Simulation summary

AgInSSe [Cc] by DFT (r2SCAN) → cell volume 420.0 Å³, number of atoms in the cell 16
RbBi2 [Fd-3m] by optB88-vdW → unit cell volume 889.4 Å³, number of formula units Z 8
AlGa2ScN4 [P-42m] by DFT (PBEsol) → volume of the unit cell 94.70 Å³, number of formula units Z 1
WCrN2 [P-3m1] by DFT (PBEsol) → unit cell volume 35.91 Å³, number of atoms in the cell 4, volume per atom 8.977 Å³
CsSbS2 [P21/c] by r2SCAN+rVV10 → volume of the conventional unit cell 514.1 Å³, number of atoms in the cell 16, volume per atom 32.13 Å³
rutile IrO2 by DFT (r2SCAN) → volume of the unit cell (Z = 2) 64.55 Å³
PbRuLa3 [Pm-3m] by hybrid DFT (HSE06) → volume of the conventional unit cell (5 atoms) 162.0 Å³
Co4V4SiGe3 [P-43m] by DFT (PBEsol) → cell volume V 159.7 Å³, number of formula units Z 1
Mg2EuAs2 [P-3m1] by DFT (r2SCAN) → unit cell volume 121.2 Å³, number of formula units Z 1
SOF2 [P1] by optPBE-vdW → cell volume V (4 atoms) 67.51 Å³, volume per atom 16.88 Å³
Pb2RbAsBr2 [P-6m2] by DFT (r2SCAN) → volume of the unit cell 202.4 Å³, number of atoms in the cell 6
AlIn3N4 [C2/m] by DFT (PBE) → cell volume V (16 atoms) 190.9 Å³